{"compound": "MnScInF6", "space_group": "P312", "method": "r2SCAN + SOC", "magnetization due to electron spin [T]": 0.37}
{"compound": "Co3Sn2", "space_group": "No. 166", "method": "r2SCAN + SOC", "magnetization due to electron spin [T]": 0.68}
{"compound": "Hf2Mn3Si", "space_group": "No. 12", "method": "r2SCAN + SOC", "magnetization due to electron spin [T]": 0.21}
{"compound": "V6Si5", "space_group": "Ibam", "method": "r2SCAN + SOC", "magnetization due to electron spin [T]": 0.11}
{"compound": "LaNi2Pd3", "space_group": "No. 191", "method": "r2SCAN + SOC", "magnetization due to electron spin [T]": 0.16}
{"compound": "Co2Ni", "space_group": "C2/m", "method": "r2SCAN + SOC", "magnetization due to electron spin [T]": 1.61}
{"compound": "MnAu6In", "space_group": "C2/m", "method": "r2SCAN + SOC", "magnetization due to electron spin [T]": 0.36}
{"compound": "K2MnW3O12", "space_group": "No. 166", "method": "r2SCAN + SOC", "magnetization due to electron spin [T]": 0.14}